First-principles data

triclinic ZnVO3 in P-1 by DFT-HSE06 => largest sphere-integrated V moment magnitude 0.77 Bohr magnetons
orthorhombic LiVSiO4 in Cmcm by DFT-r2SCAN => site magnetic moment (max.) 1.50 Bohr magnetons, net magnetization 0.00 T, ferromagnetic stabilization energy relative to the lowest competing magnetic order -56 meV per magnetic atom
monoclinic CuMnCl6 in C2/m by r²SCAN+U+rVV10 => net spin moment 0.25 Bohr magnetons per atom
cubic sodium sulfide, at 300 K by DFT-r2SCAN => upper cut-off frequency enclosing 50% of the integrated spectral thermal conductivity κ(ω) 95 cm-1, upper cut-off frequency enclosing 90% of the integrated spectral thermal conductivity κ(ω) 179 cm-1